First-principles data

HfCu2 in P6/mmm; HISS; softest optical mode frequency at q = 0 (negative if unstable): 114.5 cm^-1
Ho2Co12P7 in P-6; r²SCAN; average volume per atom: 11.7 Å³/atom
Hf6PdBi2 in P-62m; r²SCAN; density of states at the Fermi level: 0.52 per eV per atom
TiAsS4 in P2/m; r2SCAN+rVV10; C44: 7.2 GPa; C55: 10.8 GPa; C66: 57.2 GPa; C15: 2.2 GPa; C25: -3.1 GPa; C35: 0.5 GPa
Li6Si2O7 in P-421m; r²SCAN; averaged Li self-IFC: 77 N/m; averaged Si self-IFC: 754 N/m; averaged O self-IFC: 296 N/m
InGa2N3 in Cmc21; r²SCAN; formation energy relative to the convex hull: 12 meV atom⁻¹; atomization energy per atom: 4.20 eV per atom; theoretical density: 6.50 g/cm3
GeSiC in P1, As substituting for Ge (site 3 of 4), 1 in 8; HSE (remark: doubtful); substitutional energy: 0.54 eV
PtRuO4 in I41md; r²SCAN; main component V_zz of the EFG tensor at Ru: 12.3 ×10²¹ V/m²; EFG asymmetry (Ru): 0.48; absolute value of the nuclear quadrupole coupling constant of ruthenium: 137 MHz; highest NQR transition frequency for Ru: 39.4 MHz
TaZrCrMo3 in R3m, using the HfZrCrMo3 cell parameters; r²SCAN; softest optical mode frequency at q = 0 (negative if unstable): 123.0 cm^-1
Fr2NiO2 in I4/mmm; r2SCAN+U+rVV10 shifted to the HSE06 gap; direct absorption onset at α = 1 μm⁻¹: 4.25 eV; calculated absorption onset energy minus bandgap: 0.07 eV; direct absorption onset at α = 10 μm⁻¹: 4.31 eV; direct contribution to the absorption coefficient at 589 nm: 0.00 per μm; ideal solar cell efficiency η (thickness L = 0.5 μm, direct absorption): 0.0 %
beta-Y5Mg24; r²SCAN; elastic shear modulus: 22.5 GPa; Young's modulus: 57.1 GPa; Poisson coefficient: 0.27; theoretical density: 2.39 g/cm3; inverse volume compressibility: 41.5 GPa; elastic anisotropy (universal index): 0.45
Hf2ON2 in P1, N vacancy, site 1a at 0.74 0.49 0.95, in the growth that favours it most; r2SCAN with HSE06 band edges; ΔE_f(q = +3) with the Fermi energy at the VBM: -3.48 eV; ΔE_f(q = +2) with the Fermi energy at the VBM: -2.00 eV; ΔE_f(q = 0) with the Fermi energy at the VBM: 2.89 eV